First-principles data

formula & space group & theory & density of states within about 0.4 eV of the Fermi energy [states/eV per atom] \\
\hline
monoclinic ordered Zr₀.₅Ti₀.₅Te₂ & P2/m & r²SCAN+rVV10 & 0.391 \\